Calculated properties

optB88-vdW gives ordered Ta1.5Nb0.5W (Cmm2) a unit cell volume (12 atoms) of 208.6 Å³.
r²SCAN predicts that Mn3CaGe4O12 (Im-3) has a unit cell volume of 396.0 Å³ and a number of atoms in the cell of 40.
r²SCAN gives BaNaBO3 (C2/m) a cell volume (Z = 4) of 323.4 Å³.
SevenNet-0 (machine-learned potential) gives AlSc2Y3N6 (Cm) a unit cell volume of 307.5 Å³ and a number of atoms in the cell of 24.